Hf3Pt4Bi2Sb2 [I-42m], holes / r2SCAN+SOC (remark: The undoped crystal's own electrons and holes change the coefficient by 10 μV/K or more up to 10¹⁸ per cm³ at 600 K and up to 10¹⁹ at 900 K, and the second set's often at heavier doping and lower temperature too. Those values, of which some even have their sign reversed, hang on the gap, and on giving electrons and holes the same relaxation time. HSE06 gives these bands a gap of 0.71 eV) / Seebeck coefficient at 300 K (doping 1e+18 per cm³): 507 μV/K / Seebeck coefficient at 300 K (doping 1e+19 per cm³): 313 μV/K / Seebeck coefficient at 300 K (doping 1e+20 per cm³): 145 μV/K / Seebeck coefficient at 300 K (doping 1e+21 per cm³): 46 μV/K
monoclinic Ni3Sn4(001) deposited on rock-salt MgO(100) / r2SCAN+rVV10 with HSE06 band edges (remark: this method failed a lab check: a barrier's change between two metals on one substrate) / electron barrier: 2.68 eV / hole barrier: 4.01 eV
C15 HfCo2 (210) / r²SCAN / work function: 4.0 eV
monoclinic Ba2Sr2AsPH2 [P21] / r2SCAN+rVV10 / density: 4.34 g/cm³ / energy above competing phases: 10 meV/atom / cohesive energy: 3.55 eV/atom